Calculated properties

Crystal  Space group  Functional  Magnetic moment [μB per formula unit]
CsCuMnF6  C2/c  DFT-r2SCAN  0.00